| crystal | symmetry | theory | result |
|---|---|---|---|
| NiSO4·H2O | C2/c, No. 15 | r²SCAN+D3 | unit cell volume 336.2 Å³; number of formula units Z 4 |
| OsHf2Mg | Fm-3m, No. 225 | r2SCAN meta-GGA | conventional cell volume (Z = 4) 295.5 Å³ |
| Si3H12GaN | R3m, No. 160 | PET-MAD-S 1.6+D3(BJ) (machine-learned potential) | unit cell volume (hexagonal axes, 51 atoms) 609.7 Å³ |
| CoCuLi2O4 | P2/m, No. 10 | r²SCAN+U | unit cell volume 66.00 Å³; number of formula units Z 1 |
| Ag3NbTeS3 | R3m | DFT (PBEsol) | volume of the unit cell (hexagonal axes) 646.1 Å³; number of formula units Z 3 |
| ScAsO3 | R3m | r2SCAN meta-GGA | cell volume (hexagonal axes) 219.3 Å³; number of atoms in the cell 15 |
| ZnIn2S2TeSe | P1 | DFT (PBEsol) | cell volume V (Z = 1) 185.1 Å³ |
| PtPdAl2 | Fm-3m | vdW-DF-cx | cell volume V (16 atoms) 229.5 Å³ |
| atokite (SnPd3) | - | DFT (PBEsol) | unit cell volume 62.79 Å³; number of atoms in the cell 4; volume per atom 15.70 Å³ |
| Ta4InSiC2 | P-6m2 | r2SCAN meta-GGA | cell volume V 117.0 Å³; number of atoms in the cell 8 |
| NiCo5 | P-3m1, No. 164 | r2SCAN meta-GGA | unit cell volume (Z = 1) 65.40 Å³; volume per atom 10.90 Å³ |
| HoCuSnCl6 | R-3 | r2SCAN meta-GGA | volume of the unit cell (hexagonal axes, Z = 6) 1581 Å³ |
| Ti6FeRuRh4 | I4/mmm | r²SCAN+rVV10 | volume of the unit cell (24 atoms) 341.7 Å³; volume per atom 14.24 Å³ |
| W2GeSi3 | Cmmm, No. 65 | DFT (PBEsol) | unit cell volume (24 atoms) 331.1 Å³ |
| SrY2O4 | Pnma | HSE06 hybrid DFT | conventional cell volume (28 atoms) 408.0 Å³ |
| ZnN | F-43m, No. 216 | r2SCAN meta-GGA | unit cell volume (Z = 4) 93.23 Å³ |
| Ru3IrGe4 | R3, No. 146 | PET-OMat-S (machine-learned potential) | volume of the conventional unit cell (hexagonal axes, Z = 3) 355.4 Å³ |
| Ga5N3Sb2 | R3m, No. 160 | HISS | volume of the conventional unit cell (hexagonal axes) 504.8 Å³; number of atoms in the cell 30 |
| Cu4PtTa | F-43m, No. 216 | BLYP | conventional cell volume 329.4 Å³; number of formula units Z 4 |
| InFeCu2Se4 | I-42m, No. 121 | r²SCAN+rVV10 | unit cell volume (16 atoms) 360.6 Å³ |
| Ti2CuO5 | C2/c, No. 15 | r2SCAN meta-GGA | cell volume V 337.3 Å³; number of atoms in the cell 32 |
| cinnabar-type HgSe | - | PBE+D3(BJ) | unit cell volume (Z = 3) 155.5 Å³; volume per atom 25.91 Å³ |
| Fr3HI2 | P-3m1 | HSEsol | volume of the conventional unit cell 299.4 Å³; number of formula units Z 1; volume per atom 49.91 Å³ |
| Nb3Te2 | I4/mmm | vdW-DF-cx | cell volume V 219.4 Å³; number of formula units Z 2; volume per atom 21.94 Å³ |